r2SCAN+rVV10 run on Cs2CaCe2Se6 (C2/m, No. 12) finished: zz component of the Cs electric-field-gradient tensor in its principal axis system = -10.7 ×10²¹ V/m², ηQ(Cs) = 0.15, magnitude of the Cs quadrupole coupling constant = 0.887 MHz, highest zero-field quadrupole resonance frequency of the Cs nuclei = 0.190 MHz, zz component of the Ca electric-field-gradient tensor in its principal axis system = 0.97 ×10²¹ V/m², ηQ(Ca) = 0.19
DFT (r2SCAN) run on Ba3LaIn4 (P4/mmm) finished: zz component of the La electric-field-gradient tensor in its principal axis system = 10.1 ×10²¹ V/m², ηQ(La) = 0.00, magnitude of the La quadrupole coupling constant = 50.3 MHz, highest zero-field quadrupole resonance frequency of the La nuclei = 10.8 MHz
DFT (r2SCAN) run on TaRh2Ir (P4/mmm, No. 123) finished: zz component of the Ta electric-field-gradient tensor in its principal axis system = 3.31 ×10²¹ V/m², ηQ(Ta) = 0.00, magnitude of the Ta quadrupole coupling constant = 254 MHz, highest zero-field quadrupole resonance frequency of the Ta nuclei = 54.4 MHz, zz component of the Rh electric-field-gradient tensor in its principal axis system = -2.37 ×10²¹ V/m², ηQ(Rh) = 0.74
DFT (r2SCAN) run on BaGa3 (P63/mmc) finished: zz component of the Ba electric-field-gradient tensor in its principal axis system = -2.95 ×10²¹ V/m², ηQ(Ba) = 0.00, magnitude of the Ba quadrupole coupling constant = 16.8 MHz, highest zero-field quadrupole resonance frequency of the Ba nuclei = 8.40 MHz, zz component of the Ga electric-field-gradient tensor in its principal axis system = -1.18 ×10²¹ V/m², ηQ(Ga) = 0.89
DFT (r2SCAN) run on γ-lead tetragermanate finished: zz component of the Pb electric-field-gradient tensor in its principal axis system = 21.9 ×10²¹ V/m², ηQ(Pb) = 0.55
DFT (r2SCAN) run on Am2ON (R-3m, No. 166) finished: zz component of the O electric-field-gradient tensor in its principal axis system = 0.01 ×10²¹ V/m², zz component of the N electric-field-gradient tensor in its principal axis system = -0.24 ×10²¹ V/m², ηQ(N) = 0.00, magnitude of the N quadrupole coupling constant = 0.120 MHz, highest zero-field quadrupole resonance frequency of the N nuclei = 0.090 MHz
r2SCAN+U run on NaMgCo2F8 (Cmmm) finished: zz component of the Na electric-field-gradient tensor in its principal axis system = 0.71 ×10²¹ V/m², ηQ(Na) = 0.15, magnitude of the Na quadrupole coupling constant = 1.78 MHz, highest zero-field quadrupole resonance frequency of the Na nuclei = 0.891 MHz, zz component of the Mg electric-field-gradient tensor in its principal axis system = 0.91 ×10²¹ V/m², ηQ(Mg) = 0.12
DFT (r2SCAN) run on Na3Zn2AuO6 (C2/m, No. 12) finished: zz component of the Zn electric-field-gradient tensor in its principal axis system = 3.22 ×10²¹ V/m², ηQ(Zn) = 0.15, magnitude of the Zn quadrupole coupling constant = 9.49 MHz, highest zero-field quadrupole resonance frequency of the Zn nuclei = 2.83 MHz
DFT (r2SCAN) run on barium superoxide (P2_1/c, No. 14) finished: zz component of the Ba electric-field-gradient tensor in its principal axis system = 6.71 ×10²¹ V/m², ηQ(Ba) = 0.72, magnitude of the Ba quadrupole coupling constant = 38.3 MHz, highest zero-field quadrupole resonance frequency of the Ba nuclei = 20.7 MHz
DFT (r2SCAN) run on FeNi2RhN (P4/mmm, No. 123) finished: zz component of the Rh electric-field-gradient tensor in its principal axis system = 0.21 ×10²¹ V/m², ηQ(Rh) = 0.00, zz component of the N electric-field-gradient tensor in its principal axis system = -0.44 ×10²¹ V/m², ηQ(N) = 0.00, magnitude of the N quadrupole coupling constant = 0.219 MHz, highest zero-field quadrupole resonance frequency of the N nuclei = 0.164 MHz
r2SCAN+rVV10 run on Ag2ZnP2S6 (C2/c, No. 15) finished: zz component of the Zn electric-field-gradient tensor in its principal axis system = -3.76 ×10²¹ V/m², ηQ(Zn) = 0.46, magnitude of the Zn quadrupole coupling constant = 11.1 MHz, highest zero-field quadrupole resonance frequency of the Zn nuclei = 3.20 MHz
r2SCAN+U+rVV10 run on TlMnFeCl6 (P312, No. 149) finished: zz component of the Cl electric-field-gradient tensor in its principal axis system = 8.61 ×10²¹ V/m², ηQ(Cl) = 0.99, magnitude of the Cl quadrupole coupling constant = 17.0 MHz, highest zero-field quadrupole resonance frequency of the Cl nuclei = 9.80 MHz